cubic NbCd3 in Pm-3m by PBEsol → unit-cell volume 75.74 Å³, number of formula units Z 1
orthorhombic ZrTi2N3 in Immm by rev-vdW-DF2 → unit cell volume 125.7 Å³, number of atoms in the cell 12
trigonal Y2ZrRh3 in P-3m1 by r2SCAN → unit cell volume 115.1 Å³, number of atoms in the cell 6
Ta2AsP in Imm2 by rSCAN → unit-cell volume 132.2 Å³, number of formula units Z 2, volume per atom 16.53 Å³
pyrite-type PdSb2 by PET-OMAD-S (machine-learned potential) → cell volume 270.3 Å³, number of atoms in the cell 12
tetragonal Hf3Pt3Ge2C in I-4m2 by LDA → unit cell volume 318.6 Å³, number of atoms in the cell 18
orthorhombic TaWMo in Cmmm by PBEsol → conventional cell volume (Z = 4) 193.5 Å³, volume per atom 16.12 Å³
tetragonal TiZn in P4/mmm by r2SCAN+rVV10 → unit cell volume (2 atoms) 30.09 Å³
hexagonal AlNi2Cu3 in P6/mmm by PBEsol → conventional cell volume 74.38 Å³, number of atoms in the cell 6
orthorhombic Nb5Zn in Cmmm by HSE06 → unit cell volume (12 atoms) 207.0 Å³, volume per atom 17.25 Å³
SrGePN3 in P21 by r2SCAN → unit-cell volume (12 atoms) 166.7 Å³
trigonal Ni2Ga2Al in P-3m1 by r2SCAN → conventional cell volume 67.50 Å³, number of atoms in the cell 5
ZnNi2GeO5 in Cmcm by r2SCAN+U → unit cell volume (144 atoms) 1439 Å³
orthorhombic BeHg3TeS3 in Amm2 by HSE06 → unit cell volume 398.1 Å³, number of formula units Z 2
Ho3Ni6Al2 in Im-3m by r2SCAN → volume of the conventional unit cell (Z = 4) 686.4 Å³, volume per atom 15.60 Å³
Hf7ZrC2N2 in Pmm2 by r2SCAN → volume of the conventional unit cell (12 atoms) 190.2 Å³, volume per atom 15.85 Å³